r2SCAN+rVV10 gives Ge$_2$Te$_2$S in Cmc2$_1$, orthorhombic a states at the Fermi level of 0.38 per eV per atom.
r²SCAN gives Zr$_8$C$_2$N$_3$ in C2/m, monoclinic a states at the Fermi level of 0.48 per eV per atom.
r²SCAN predicts that Ca$_3$Mg$_2$Al$_7$ in R-3m, rhombohedral has a states at the Fermi level of 0.39 per eV per atom.
r²SCAN predicts that Zr$_3$Cu$_4$Zn$_2$ in P-3m1, trigonal has a states at the Fermi level of 0.44 per eV per atom.
r²SCAN gives Sc$_3$Au$_2$Zn$_2$ in Cmmm, orthorhombic a states at the Fermi level of 0.80 per eV per atom.
r²SCAN gives NbRuRhGa in I-4m2 a states at the Fermi level of 0.29 per eV per atom.
r²SCAN predicts that Hf$_{12}$TiN$_7$ in R-3, rhombohedral has a states at the Fermi level of 0.56 per eV per atom.
r²SCAN gives La$_5$In$_2$Si in Pbam, orthorhombic a states at the Fermi level of 0.79 per eV per atom.
r²SCAN gives Y$_3$Zr$_3$CuTe$_2$ in P-62m, hexagonal a states at the Fermi level of 0.76 per eV per atom.
r²SCAN gives Ba2Pd2Ag in C2/c a states at the Fermi level of 0.38 per eV per atom.
r²SCAN gives Mg$_4$NiRh$_5$ in P4/mmm, tetragonal a states at the Fermi level of 0.53 per eV per atom.
r²SCAN predicts that Y$_2$PdAu$_3$Al$_4$ in P-4m2, tetragonal has a states at the Fermi level of 0.44 per eV per atom.
r²SCAN predicts that VIrAl$_2$ in P4/mmm, tetragonal has a states at the Fermi level of 0.62 per eV per atom.
r²SCAN gives TaNbMoMn in F-43m, cubic a states at the Fermi level of 0.36 per eV per atom.
r²SCAN gives 2H-Au a states at the Fermi level of 0.28 per eV per atom.
r2SCAN+rVV10 predicts that orthorhombic MoTe$_2$ has a states at the Fermi level of 0.22 per eV per atom.
r²SCAN predicts that Mg2Rh5ZnB2 in P4/mbm has a states at the Fermi level of 0.30 per eV per atom.
r²SCAN predicts that Cu$_3$Au$_4$Al in I4/mmm, tetragonal has a states at the Fermi level of 0.28 per eV per atom.
r²SCAN predicts that Sc$_2$Co$_2$Si in Immm, orthorhombic has a states at the Fermi level of 0.50 per eV per atom.
r2SCAN+U predicts that RbCr$_2$SnO$_8$ in C2/m, monoclinic has a states at the Fermi level of 0.24 per eV per atom.
r2SCAN+rVV10 gives ZrTeSe in P3m1, trigonal a states at the Fermi level of 0.063 per eV per atom.
r²SCAN gives KSbO3-type La$_3$Ir$_3$O$_{11}$ a states at the Fermi level of 0.24 per eV per atom.
r²SCAN predicts that Hf$_2$RuPt$_5$ in Pbam, orthorhombic has a states at the Fermi level of 0.56 per eV per atom.
r²SCAN predicts that LaIr$_2$Si$_2$N in I4/mmm, tetragonal has a states at the Fermi level of 0.32 per eV per atom.
r²SCAN gives Ti$_8$ZnC$_4$ in C2/m, monoclinic a states at the Fermi level of 0.57 per eV per atom.
r2SCAN+rVV10 gives Ca$_4$La$_2$Bi$_3$O$_2$ in I4/mmm, tetragonal a states at the Fermi level of 0.28 per eV per atom.
r²SCAN predicts that Ag$_2$GaGeS$_4$ in I-4, tetragonal has a states at the Fermi level of 0.26 per eV per atom.
r²SCAN gives CaZn$_3$Al$_2$ in P6/mmm, hexagonal a states at the Fermi level of 0.29 per eV per atom.
r²SCAN predicts that LiY4ZnAl2 in R-3m has a states at the Fermi level of 0.74 per eV per atom.
r²SCAN gives HfZrRh2 in Cmcm a states at the Fermi level of 0.37 per eV per atom.
r²SCAN gives LaAu$_2$Ga$_3$ in C2/m, monoclinic a states at the Fermi level of 0.44 per eV per atom.
r²SCAN gives YPdGa$_6$ in P4/mmm, tetragonal a states at the Fermi level of 0.27 per eV per atom.